r²SCAN run on Zr9Mo4B in P63/mmc finished: B0 = 136 GPa
GGA-PBEsol run on TaMn2P2 in I4/mmm finished: average volume per atom = 12.2 Å³/atom
r²SCAN run on Y9Mg3C2 in P-3m1 finished: modulus of rigidity (G) = 25.3 GPa, Young modulus = 65.6 GPa, Poisson's ratio = 0.30, mass per unit volume = 3.96 g/cm^3, bulk modulus = 53.5 GPa, universal elastic anisotropy index = 2.6
r²SCAN run on CoRh6Ir in No. 123 finished: modulus of rigidity (G) = 159 GPa, Young modulus = 399 GPa, Poisson's ratio = 0.26, mass per unit volume = 13.3 g/cm^3, bulk modulus = 275 GPa, universal elastic anisotropy index = 0.37
r²SCAN run on Mg4AuBi in No. 123 finished: mean Bader atomic volume of magnesium = 8.2 Å3, mean Bader atomic volume of gold = 55.9 Å3, mean Bader atomic volume of bismuth = 58.1 Å3
HSE06 run on Hf2TaSe6, neutral Ta-on-Hf antisite in a sheet, 36-atom cell, from the pure elements (remark: doubtful: it includes the strain energy of another functional's geometry) finished: ΔEf = 1.71 eV
GW (G0W0@r2SCAN) run on ZnGa2SiAs4 in No. 121 finished: calculated minimum direct band gap = 1.80 eV, quasi-particle pole strength at the valence band top = 0.78, Z(CBM) = 0.79, calculated SOC-corrected band gap = 1.72 eV, calculated minimum direct band gap with spin-orbit coupling = 1.72 eV
r²SCAN run on CdSbAsO6 in No. 163 finished: E_f = -1.46 eV per atom
r²SCAN run on SrMg11Pt in No. 12 finished: mean Bader atomic volume of strontium = 22.1 Å3, mean Bader atomic volume of magnesium = 15.6 Å3, mean Bader atomic volume of platinum = 74.4 Å3
DD-RSH-CAM run on Ba3SnTeS4 in No. 63, V_S defect, 8g site at (0.23, 0.23, 0.25) (remark: further charges may be stable) finished: (2+/0) defect level above the top of the valence band = 1.15 eV, (2+/0) defect level below the bottom of the conduction band = 2.22 eV
r2SCAN+SOC run on Rh3Ga in No. 194 finished: average volume per atom = 13.8 Å³/atom
PBEsol+U run on Mn4P2O9 in Pnma finished: net magnetization = 1.33 μB/atom
r²SCAN run on TmRuGe in No. 62 finished: phonon energy at which the cumulative resistivity at 77 K reaches 50% of its total = 12 meV
r²SCAN run on PtCrGeO6 in No. 102 finished: magnetic moment on the platinum atom = -0.04 Bohr magnetons, magnetic moment on the chromium atom = 1.85 Bohr magnetons
r2SCAN with HSE06 band edges run on paracelsian-type SrGa2Si2O8, Er_Sr defect, in the growth environment that most promotes this defect finished: defect formation energy with EF halfway between the VBM and CBM = 0.57 eV
HSE06 run on ordered Cd0.25Zn0.75Se0.25Te0.75 in No. 38, (010) in-plane biaxial strain of +1% finished: calculated lowest direct band-gap energy E_dir = 1.695 eV